formula, symmetry, system, method, remark, result, experimental value
Y2ZrN3, I4/mmm, -, r²SCAN, -, unscreened plasma energy of free electrons 5.25 eV; least unscreened plasma energy over polarisations 5.10 eV; lowest plasmon 1.93 eV; interband onset 1.29 eV; width of clear window above plasmon 0.57 eV; sunlight absorbed by an opaque piece 47 %, -
Rh(111) on CaWO4(001) (scheelite structure), -, -, r2SCAN+rVV10 with HSE06 band edges, -, electron barrier 1.66 eV, -
wurtzite zinc telluride, P63mc, -, r2SCAN+rVV10, -, bulk modulus 52 GPa, "ZnTe (zincblende, F-43m): bulk modulus = 52.8 GPa (low-temperature limit)"
VIn2Cl2F2, C2/m, -, r2SCAN+U+rVV10, -, hole mass (at 10° from the normal to the bc plane) 3.0 m_e; hole mass (along b) 5.4 m_e; hole mass (at 10° from c) 17 m_e, -
calcium fluoride (CaF2), Fm-3m, V_Ca-V_Ca pair, HSE06, v_Ca–v_Ca(-3) may not be converged, binding energy (positive if they attract) (v_Ca(-2) + v_Ca(-1) → v_Ca–v_Ca(-3)) -0.41 eV, -
PtFeHfSi2, I-4m2, -, r²SCAN, -, formation energy -0.65 eV per atom, -
"Fd-3m C(111) on Pnma Ca2SiO4(100), fit 2", -, -, r2SCAN+rVV10, -, shortest distance across 1.44 Å, -
TlAsF4, C2, -, r²SCAN, -, calculated band gap 4.84 eV, -
Al2BaTeO6, C2/c, -, r²SCAN, -, shear modulus 41.0 GPa; Young's modulus 102 GPa; Poisson ratio 0.24; density 4.61 g/cm³; hydrostatic bulk modulus 61.3 GPa; universal anisotropy index 1.8, -
Ga4AuCa, Cmcm, -, r²SCAN, -, absorption of a small sphere in water (400 to 700 nm) 11 μm²/μm³; absorption of a small sphere in water (700 to 1350 nm) 3.1 μm²/μm³, -
cubic LaBi(100)/monoclinic AlGa3N4(010) [wurtzite (11-20)] interface, -, -, r2SCAN+rVV10, this method failed a lab check: work of separation, work of separation 0.962 J/m², -
MgLiRbTe2, I-4m2, -, PET-OMAD-S (machine-learned potential), -, elastic constant C44 7.03 GPa; Poisson's ratio (Hill average) 0.271; longitudinal speed of sound in a polycrystal 2.877 km/s; transverse speed of sound in a polycrystal 1.613 km/s; elastic Debye temperature 170.2 K, -
GdB6 on β-Ga2O3(100), -, -, r2SCAN with HSE06 band edges, this method failed its lab check; 4f levels left out, electron barrier 0.24 eV; hole barrier 3.94 eV, -
C15H14N2OSe, P-1, -, r2SCAN+rVV10, -, calculated least direct gap 2.03 eV, -
HfInCuSe4, Imma, -, r²SCAN, -, energy above hull 58 meV/atom; cohesive energy 4.18 eV/atom; density 6.71 g/cm³; formation energy with spin-orbit coupling -0.925 eV/atom, -
MnTaTi2, P4/mmm, "(110) slab, film thickness 12.6 Å", r²SCAN, -, mean distance to the nearest neighbour 2.573 Å; distance between the film's outermost nuclei 10.44 Å; shortest distance between two atoms 2.460 Å, -